Q: What does HSE06+D3(BJ) give for C6Br4O6Ru2 (space group C2/m)?
A: The cell volume V is 700.5 Å³ and the number of formula units Z is 2.

Task: estimate the DFT-r2SCAN result for InAgS (space group R-3m, No. 166).
Answer: cell volume V (hexagonal axes, 36 atoms) 877.5 Å³

Q: What does N12 give for W2AlC (space group P63/mmc)?
A: The cell volume (Z = 2) is 104.1 Å³.

Q: What does DFT-PBEsol give for Ta<sub>4</sub>VPd (space group Amm2, No. 38)?
A: The volume of the unit cell (Z = 2) is 196.1 Å³.